Simulation summary

AlCm3TiS7 (space group P63, no. 173) was studied in r²SCAN, where its net magnetic moment equals 5 μB per formula unit and its magnetization equals 0.23 T.